Calculated properties

We ran r2SCAN with HSE06 band edges on La incorporated on the Ca sublattice (LaCa) in KCa₄B₃O₉ (No. 40) (4a site at (0, 0, 0.47)) (remark: further charges may be stable) and found that its number of unpaired electrons in the +1 charge state is 0.00 and its number of unpaired electrons in the 0 charge state is 1.
When F on O's site in RbSmO2 (R-3m) is calculated with r2SCAN with HSE06 band edges (remark: further charges may be stable), the number of unpaired electrons in the +1 charge state is 0.00 and the number of unpaired electrons in the 0 charge state is 1.
When Al incorporated on the Mg sublattice (Al(Mg)) in VMgBiO₅ (No. 14) is calculated with r2SCAN with HSE06 band edges (remark: further charges may be stable), the number of unpaired electrons in the +1 charge state is 0.00 and the number of unpaired electrons in the 0 charge state is 1.
When K on Ba's site in Ba(OH)I (Pnma) is calculated with r2SCAN+rVV10 with HSE06 band edges (remark: further charges may be stable), the number of unpaired electrons in the 0 charge state is 1 and the number of unpaired electrons in the -1 charge state is 0.00.
We ran r2SCAN+rVV10 with HSE06 band edges on an Ag vacancy defect (VAg) in AuAgCl₄ (No. 15) (remark: further charges may be stable) and found that its number of unpaired electrons in the 0 charge state is 1 and its number of unpaired electrons in the -1 charge state is 0.00.
We ran r2SCAN with HSE06 band edges on H in an interstitial position (Hᵢ) in Mg₂SeO₃F₂ (No. 62) and found that its number of unpaired electrons in the +1 charge state is 0.00, its number of unpaired electrons in the 0 charge state is 1 and its number of unpaired electrons in the -1 charge state is 0.00.
When interstitial Au in Au2O3 (Fdd2) is calculated with r2SCAN with HSE06 band edges, the number of unpaired electrons in the +2 charge state is 1, the number of unpaired electrons in the +1 charge state is 0.00 and the number of unpaired electrons in the 0 charge state is 1.
When interstitial Sc (Scᵢ) in Sc₂CaO₄ (No. 63) is calculated with r2SCAN with HSE06 band edges (remark: further charges may be stable), the number of unpaired electrons in the +3 charge state is 0.00 and the number of unpaired electrons in the +2 charge state is 1.
We ran r2SCAN with HSE06 band edges on interstitial N (Nᵢ) in Hf₂ON₂ (No. 1) (remark: further charges may be stable) and found that its number of unpaired electrons in the +3 charge state is 0.00, its number of unpaired electrons in the +2 charge state is 1, its number of unpaired electrons in the +1 charge state is 0.00, its number of unpaired electrons in the 0 charge state is 1, its number of unpaired electrons in the -1 charge state is 0.00 and its number of unpaired electrons in the -3 charge state is 0.00.
We ran r2SCAN with HSE06 band edges on a Li vacancy defect (VLi) in Ti₆Li₂O₁₃ (No. 12) and found that its number of unpaired electrons in the +2 charge state is 1, its number of unpaired electrons in the +1 charge state is 0.00 and its number of unpaired electrons in the -1 charge state is 0.00.
We ran r2SCAN with HSE06 band edges on Eu on Ga's site in Ga4AsP3 (P-43m) and found that its number of unpaired electrons in the 0 charge state is 6 and its number of unpaired electrons in the -1 charge state is 7.
We ran r2SCAN+rVV10 with HSE06 band edges on Ge on P's site in In4AsP3 (Amm2) (site 2b at 0.5 0 0.37) and found that its number of unpaired electrons in the 0 charge state is 1 and its number of unpaired electrons in the -1 charge state is 0.00.
When Sc incorporated on the Be sublattice (ScBe) in α-BeCl₂ is calculated with r2SCAN+rVV10 with HSE06 band edges, the number of unpaired electrons in the +1 charge state is 0.00, the number of unpaired electrons in the 0 charge state is 1, the number of unpaired electrons in the -1 charge state is 0.00 and the number of unpaired electrons in the -2 charge state is 1.
When F on S's site in SrIn2S4 (Fddd) (site 32h at 0.0 0.09 0.5) is calculated with r2SCAN+rVV10 with HSE06 band edges, the number of unpaired electrons in the +1 charge state is 0.00, the number of unpaired electrons in the 0 charge state is 1 and the number of unpaired electrons in the -1 charge state is 0.00.
When C on N's site in ScWN3 (P21/m) (site 2e at 0.63 0.25 0.11) is calculated with r2SCAN with HSE06 band edges (remark: further charges may be stable), the number of unpaired electrons in the +3 charge state is 0.00, the number of unpaired electrons in the +2 charge state is 1, the number of unpaired electrons in the 0 charge state is 1 and the number of unpaired electrons in the -1 charge state is 0.00.
When a Cs antisite on the Rb site (CsRb) in InRbCs₂P₂ (No. 72) is calculated with r2SCAN+rVV10 with HSE06 band edges, the number of unpaired electrons in the +1 charge state is 1 and the number of unpaired electrons in the 0 charge state is 0.00.